Within r2SCAN, Fe9 La1 Si4 [I4/mcm] (remark: metallic, and in good metals electrons carry most of the heat) is found to have a bulk over shear modulus of 1.81, a longitudinal sound speed of 5.51 km/s, a transverse sound speed of 3.11 km/s, a mean sound speed of 3.45 km/s, a Debye temperature of 432 K and a minimum lattice thermal conductivity of 1.1 W/(m K).

Within r2SCAN, Ca1 Mg2 O6 Te1 [R3] is found to have a bulk over shear modulus of 1.88, a longitudinal sound speed of 7.19 km/s, a transverse sound speed of 4.01 km/s, a mean sound speed of 4.46 km/s, a Debye temperature of 586 K and a minimum lattice thermal conductivity of 1.6 W/(m K).